First-principles data

HSE gives Cd₂Zn₂Fr₄Sb₃As (Imm2) a unit-cell volume of 939.7 Å³, a number of formula units Z of 2 and a volume per atom of 39.16 Å³.
GFN1-xTB (tight binding) predicts that GaAl₂As₃ (Cc) has a volume of the conventional unit cell of 538.1 Å³ and a number of formula units Z of 4.
PBE+U predicts that GdPtGa (Pnma) has a volume of the unit cell (Z = 4) of 243.4 Å³.
GGA-PBE predicts that ZnZr(BO3)2 (R-3) has a cell volume (hexagonal axes) of 307.2 Å³ and a number of formula units Z of 3.
PET-OMat-S (machine-learned potential) gives Pt₂EuKAs₂ (P-3m1) a unit-cell volume of 149.7 Å³ and a number of atoms in the cell of 6.
MACE-MPA-0 (machine-learned potential) predicts that In₃AsSb₂ (F222) has a conventional cell volume of 639.5 Å³ and a number of atoms in the cell of 24.
EAM (force field) gives FeAu4 (R-3m) a unit-cell volume (hexagonal axes) of 238.0 Å³ and a number of atoms in the cell of 15.
r2SCAN+rVV10 predicts that Y₃Te₂S (I4/mmm) has a unit-cell volume (12 atoms) of 317.9 Å³.
GGA-PBEsol gives InAg₅ (R32) a unit cell volume (hexagonal axes, Z = 3) of 312.1 Å³.
r²SCAN predicts that ZnMgO₂ (I4₁/amd) has a cell volume V of 152.2 Å³, a number of formula units Z of 4 and a volume per atom of 9.514 Å³.
r²SCAN predicts that Li3Ag2Sb (P-62m) has a unit cell volume of 107.0 Å³, a number of atoms in the cell of 6 and a volume per atom of 17.83 Å³.
r²SCAN predicts that WMoO₅ (Amm2) has a unit cell volume of 183.5 Å³ and a number of atoms in the cell of 14.
GGA-PBEsol predicts that LaGdO₃ (P6₃/mmc) has a unit cell volume of 170.2 Å³ and a number of atoms in the cell of 10.
r²SCAN predicts that SnMgS₃ (Pnma) has a unit-cell volume of 411.1 Å³ and a number of atoms in the cell of 20.
HSE predicts that Mo (Fddd) has a volume of the unit cell (8 atoms) of 125.5 Å³ and a volume per atom of 15.69 Å³.
GGA-PBEsol predicts that BaCaGe2O6 (P4/mmm) has a conventional cell volume of 112.6 Å³ and a number of formula units Z of 1.
GFN1-xTB (tight binding) gives CSi₃ (P3m1) a unit cell volume of 65.13 Å³ and a number of atoms in the cell of 4.
r²SCAN predicts that V₂Ni₂BaO₈ (R-3) has a volume of the unit cell (hexagonal axes, 39 atoms) of 490.6 Å³.
r²SCAN predicts that CoMn₂B₂ (Cmmm) has a volume of the unit cell of 91.80 Å³, a number of formula units Z of 2 and a volume per atom of 9.180 Å³.
r2SCAN+rVV10 predicts that RhInAg₂F₈ (P-1) has a cell volume V (Z = 1) of 169.2 Å³ and a volume per atom of 14.10 Å³.
r2SCAN+U predicts that Mo₄K₃O₁₂ (R-3) has a unit cell volume (hexagonal axes, 114 atoms) of 1866 Å³.
r²SCAN predicts that Mg₂LiGe (Fm-3m) has a conventional cell volume (16 atoms) of 299.4 Å³.
Stillinger-Weber (force field) gives CdZn₃Te₄ (P-43m) a conventional cell volume of 237.5 Å³ and a number of formula units Z of 1.
HSEsol predicts that MnP-type IrSi has a cell volume V (8 atoms) of 109.7 Å³ and a volume per atom of 13.71 Å³.
PET-OMat-S (machine-learned potential) predicts that Ni₈V (I4/mmm) has a unit cell volume (Z = 2) of 196.2 Å³ and a volume per atom of 10.90 Å³.
GGA-PBEsol gives GaAl₃In₂P₄As₂ (C2) a unit cell volume of 545.4 Å³ and a number of formula units Z of 2.
PBE+D4 gives Cd₄SeS₃ (P-43m) a unit cell volume of 211.1 Å³ and a number of formula units Z of 1.
GGA-PBEsol predicts that α-GaLiO₂ (R-3m) has a unit-cell volume (hexagonal axes) of 106.0 Å³ and a number of formula units Z of 3.
r²SCAN predicts that LiMg2AlS4 (I-4) has a cell volume V (Z = 2) of 338.9 Å³.
GGA-PBE predicts that TiHf₂N₃ (P-3m1) has a cell volume V (6 atoms) of 66.38 Å³.
r2SCAN+rVV10 gives NiCoPd₂Sb₈ (P-1) a conventional cell volume of 257.1 Å³, a number of formula units Z of 1 and a volume per atom of 21.42 Å³.
WC gives LaNaO₂ (R-3m) a volume of the conventional unit cell (hexagonal axes, 12 atoms) of 191.7 Å³.